DFT results

Al4 In2 P5 Sb1 (P3m1) was studied in DFT-r2SCAN, where its conventional cell volume (12 atoms) equals 282.5 Å³ and its volume per atom equals 23.55 Å³.
La3 S1 Se2 Te3 Tl3 (Cm) was studied in PET-OMat-S (machine-learned potential), where its unit cell volume equals 845.1 Å³ and its number of atoms in the cell equals 24.
orthorhombic iodine was studied in r2SCAN+rVV10, where its cell volume V (8 atoms) equals 325.4 Å³ and its volume per atom equals 40.67 Å³.
Within DFT-r2SCAN, intermetallic Cr2Ga (I4/mmm) is found to have a unit cell volume (6 atoms) of 81.42 Å³.
Ag2 Se4 Si1 Zn1 (Pc) was studied in DFT-r2SCAN, where its volume of the conventional unit cell equals 387.0 Å³ and its number of formula units Z equals 2.
Within SevenNet-l3i5 (machine-learned potential), Al1 B1 N3 Y1 (P3m1) is found to have a volume of the conventional unit cell (6 atoms) of 69.41 Å³ and a volume per atom of 11.57 Å³.
Within r2SCAN+rVV10, cesium protactinium fluoride (CsPaF6) (Cmme) is found to have a unit cell volume (32 atoms) of 609.3 Å³.
Within PBE+U, C3 Gd2 Mo4 Si3 (Cmcm) is found to have a cell volume V of 692.2 Å³, a number of formula units Z of 4 and a volume per atom of 14.42 Å³.
Rh2NiAl3 (P2/m) was studied in DFT-HSE06, where its unit cell volume equals 76.55 Å³, its number of atoms in the cell equals 6 and its volume per atom equals 12.76 Å³.
Within DFT-PBE, gadolinium cobalt silicide (GdCoSi3) (I4mm) is found to have a unit cell volume of 158.7 Å³ and a number of atoms in the cell of 10.
Within PET-MAD-S 1.6 (machine-learned potential), tin germanide (Sn5Ge) (Cm) is found to have a unit cell volume (24 atoms) of 801.6 Å³.
Within r2SCAN+rVV10, EuSnBr4 (R-3m) is found to have a cell volume V (hexagonal axes, 36 atoms) of 1244 Å³.